Formula & Symmetry & System & Method & Result & lab value \\
\hline
cubic Al$_{2}$Zn$_{3}$Ni$_{8}$Sc$_{3}$ & Pm$\bar{3}$m, cubic & (210) slab, no spin & r2SCAN & specific surface energy 1.9 J/m2 & - \\
Nb4CuSi & P4/mcc & (110) surface, ending in 2 Nb over Nb and, on the other side, ending in Nb over CuSi & r2SCAN & average surface formation energy 2.58 J/m2; average tensile surface stress (τ$_{11}$ + τ$_{22}$)/2 1.8 N/m & - \\
triclinic Fe$_{2}$B$_{2}$O$_{5}$ & P$\bar{1}$, triclinic & - & r2SCAN+U & m$_{h}$* along a 4.6 m₀ & - \\
GaSnSbO6 & P42nm & - & HSE06 & formation enthalpy -1.7 eV atom⁻¹ & - \\
triclinic C$_{17}$H$_{17}$FO$_{2}$ & P$\bar{1}$, triclinic & - & r2SCAN+rVV10 & zz component of the F electric-field-gradient tensor in its principal axis system 27.2 ×10²¹ V/m²; F-site field-gradient asymmetry parameter 0.16 & - \\
tetragonal Sn$_{2}$InPdBa & I4mm, tetragonal & - & r2SCAN & plasma energy 3.96 eV; v$_{F}$,rms 7.13 ×10⁵ m/s; interconnect figure of merit ρλ 23.5 ×10⁻¹⁶ Ω m²; ω$_{p}$,min 3.89 eV; ħω_p (max) 4.10 eV; ρλ along the most favorable axis 22.0 ×10⁻¹⁶ Ω m² & - \\
PrMn2Si2C & P4/mmm & - & r2SCAN & formation enthalpy -0.4 eV atom⁻¹ & - \\
rock-salt CrN & - & - & PET-OMATPES (a learned potential that was trained on r2SCAN), at its own relaxed structure and not DFT's & formation enthalpy -0.8 eV atom⁻¹ & formation enthalpy = -121 kJ/mol (298 K) \\